## Ta-W-Si-C amorphous alloy (40 at.% W, 10 at.% Si and 10 at.% C, balance Ta)
r²SCAN results
remark: a learned potential made the glass
dens.: 15.7 g/cm³

## NaLi2CuF6 [R3]
r²SCAN results
average net Bader charge per Na atom: 0.90 e
average net Bader charge per Li atom: 0.92 e
average net Bader charge per Cu atom: 1.75 e
average net Bader charge per F atom: -0.75 e

## K2OsO4(001) surface [I4/mmm]
RPBE results
remark: on (001), next to O
final-state energy E_FS for H2 dissociation (adjacent fragments, RPBE): -0.68 eV

## Cs2CdGeTe4 [C2/c]
HSE06 results
calculated min. direct gap: 1.31 eV

## ScTaFeCo [F-43m]
r²SCAN results
real part ε_1 of the complex permittivity for 633 nm light: 11
ε_2 at 633 nm: 26

## C10H6I2 [Cc]
r2SCAN+rVV10 results
average electron effective mass: 2.30 m₀

## CaMgGa6 [Pmm2]
r²SCAN results
calculated band-gap energy: 0.00 eV

## C10H8CaCuO11 [C2/c]
r2SCAN+rVV10 results
⟨V_Bader⟩(Ca): 11.8 Å³
⟨V_Bader⟩(Cu): 10.0 Å³
⟨V_Bader⟩(H): 3.1 Å³
⟨V_Bader⟩(C): 8.2 Å³
⟨V_Bader⟩(O): 17.1 Å³

## stannite Ag2CdSnS4, sulfur-site nitrogen, in the growth that favours it most
r2SCAN+rVV10 with HSE06 band edges results
defect formation energy at mid-gap: 3.50 eV

## GaAlSb2 [R3m], Sb on Al's site, in the growth that favours it most
r2SCAN+rVV10 with HSE06 band edges results
defect formation energy at mid-gap: 1.55 eV

## X2-Y2SiO5 [C2/c], holes
r2SCAN+SOC results
absolute Seebeck coefficient S(T = 300 K) at doping level N = 1e+18 cm⁻³: 717 μV/K
absolute Seebeck coefficient S(T = 300 K) at doping level N = 1e+19 cm⁻³: 518 μV/K
absolute Seebeck coefficient S(T = 300 K) at doping level N = 1e+20 cm⁻³: 320 μV/K
absolute Seebeck coefficient S(T = 300 K) at doping level N = 1e+21 cm⁻³: 118 μV/K

## KNaSi2O5 [P21/c], at 300 K
r²SCAN results
single-grain lattice thermal conductivity κ_l (a axis, 100 nm grain): 3.0 W/(m K)
κ_L along b in a single 100 nm grain: 1.2 W/(m K)
phonon thermal conductivity in the c direction inside one 100 nm grain: 1.2 W/(m K)

## WTe2(001) deposited on tetragonal YSi2(101)
r2SCAN+rVV10 results
work of separation (WoS): 0.781 J m-2
shortest interfacial contact distance: 3.07 Å
Φ(WTe2) − Φ(YSi2): 1.75 eV

## Nb2Ni9Zn [P4/mmm]
r²SCAN results
D(E_F): 0.18 per eV per atom

## Ca3Pd2Pt7 [R-3m]
r²SCAN results
intraband plasma frequency: 3.78 eV
RMS Fermi velocity: 4.60 ×10⁵ m/s
resistivity–mean free path product (ρλ): 17.3 ×10⁻¹⁶ Ω m²
ω_p,min: 1.95 eV
largest principal value of ω_p: 4.42 eV
ρλ along the most favorable axis: 13.0 ×10⁻¹⁶ Ω m²

## MnNpCl5 [C2/c]
r2SCAN+U+rVV10 shifted to the HSE06 gap results
photon energy at which the direct absorption coefficient reaches 1 μm⁻¹: 3.73 eV
calculated offset of the absorption onset above the band gap: 0.15 eV
photon energy at which the direct absorption coefficient reaches 10 μm⁻¹: 4.63 eV
589 nm absorption coefficient due to k-conserving transitions: 0.00 per μm
maximum theoretical PV efficiency for a 0.5-micrometer-thick absorber (direct absorption only): 0.4 %